Calculated properties

We ran anisotropic Eliashberg theory in r²SCAN on intermetallic Th<sub>2</sub>ReTc<sub>2</sub>Al (Cmcm, No. 63) and found that its anisotropic Eliashberg T<sub>c</sub> (r2SCAN) is 4.4 K.

When intermetallic YSn<sub>2</sub> (Cmcm, No. 63) is calculated with anisotropic Eliashberg theory in r²SCAN, the anisotropic Eliashberg T<sub>c</sub> (r2SCAN) is 0.4 K.